Calculations on trigonal sodium indium hafnium chloride NaInHfCl$_{6}$ in P$\bar{3}$1c with r²SCAN+rVV10 yield a volume of 29.0 A^3/atom.

Calculations on hexagonal Pt in P6$_{3}$/mmc with r²SCAN yield an ε$_{2}$ at 0.5 eV excluding the intraband (Drude) term of 207, an ε$_{2}$ at 0.75 eV excluding the intraband (Drude) term of 84, an ε$_{2}$ at 1 eV excluding the intraband (Drude) term of 52, an ε$_{2}$ at 1.25 eV excluding the intraband (Drude) term of 36, an ε$_{2}$ at 1.5 eV excluding the intraband (Drude) term of 27 and an ε$_{2}$ at 2 eV excluding the intraband (Drude) term of 19.

Calculations on an interstitial Co atom in tetragonal mercury beryllium selenide Hg$_{3}$BeSe$_{4}$ in I$\bar{4}$2m with r²SCAN+rVV10 (remark: with one Hg atom pushed out of its site) yield a V(host + one Co atom) − V(host) of 11.7 Å^3.

With r²SCAN+rVV10, we obtain for tetragonal cesium strontium bismuth antimonide Cs$_{2}$Sr$_{2}$BiSb in P4mm an electron effective mass of 0.23 m0.

With r²SCAN, we obtain for orthorhombic intermetallic Sc$_{2}$Co$_{3}$Ga$_{4}$ in Fmmm (remark: metallic, and in good metals electrons carry most of the heat) a bulk modulus divided by modulus of rigidity of 2.50, a longitudinal wave speed c$_{L}$ of 5.13 km/s, a transverse elastic wave velocity v$_{t}$ of 2.62 km/s, a mean sound velocity v$_{m}$ of 2.93 km/s, a Debye temperature θ$_{D}$ of 355 K and a glass limit of κ$_{lat}$ of 0.95 W/m-K.

With r²SCAN, we obtain for orthorhombic nickel bismuth telluride Ni$_{2}$BiTe in Pbcm a ρλ figure of merit along the worst transport axis of 16.2 ×10⁻¹⁶ Ω m².

Calculations on triclinic rubidium silver fluoride Rb$_{2}$Ag$_{2}$F$_{7}$ in P$\bar{1}$ with HSE yield a calculated smallest direct gap of 1.23 eV.

With HSE, we obtain for monoclinic Cr$_{2}$O$_{2}$(PO$_{4}$)(P$_{2}$O$_{7}$) in P2$_{1}$/c a maximum magnitude of the atomic-sphere moment μ(Cr) of 0.94 μB and a maximum magnitude of the atomic-sphere moment μ(O) of 0.36 μB.